Calculated properties

compound & space group & method & remark & result \\
\hline
Na4CoTeO6 & P2/c & r²SCAN+U & - & conventional cell volume (24 atoms) 277.9 Å³ \\
NbRuIr2 & P4/mmm & HISS+SOC & - & conventional cell volume (4 atoms) 57.43 Å³ \\
Nb3W2Mo2 & Fmmm & HSE06 & - & conventional cell volume (Z = 4) 459.7 Å³ \\
EuMgZnAs2 & P3m1 & r²SCAN & - & conventional cell volume (Z = 1) 114.3 Å³ \\
CdBeSeTe & R3m & PBEsol+D3(BJ) & - & conventional cell volume (hexagonal axes, Z = 3) 288.1 Å³; volume per atom 24.01 Å³ \\
NaYTe4O10 & P42/nbc & HSEsol & - & conventional cell volume 1052 Å³; number of atoms in the cell 64 \\
CaYPdAg & F-43m & LDA & - & conventional cell volume 336.5 Å³; number of formula units Z 4; volume per atom 21.03 Å³ \\
CuGaSnSe4 & I-4 & PBEsol & - & conventional cell volume (Z = 2) 339.4 Å³ \\
La2ScInO6 & P21/c & PBEsol & - & conventional cell volume (Z = 2) 269.9 Å³ \\
Br2Cl3F3 & Cm & LDA & doubtful: it relaxed to a cell whose proportions differ from the given one's by over 8% & conventional cell volume (Z = 2) 300.9 Å³ \\
Zn2CdHgS3Se & Pm & r²SCAN+D4 & - & conventional cell volume 183.6 Å³; number of formula units Z 1 \\
BeCN2 & I-42d & PET-OMat-S (machine-learned potential) & - & conventional cell volume 307.7 Å³; number of formula units Z 8 \\
La3Ge6N11 & P4bm & r²SCAN & - & conventional cell volume 568.0 Å³; number of atoms in the cell 40 \\
Nb7Cr & I4/mmm & HSEsol & - & conventional cell volume (Z = 2) 266.0 Å³ \\
ordered AlP0.5As0.5 & R3m & PBE+D4 & - & conventional cell volume (hexagonal axes) 257.5 Å³; number of atoms in the cell 12; volume per atom 21.46 Å³ \\
KAg2PS4 & I-42m & revTPSS & - & conventional cell volume (Z = 2) 361.1 Å³ \\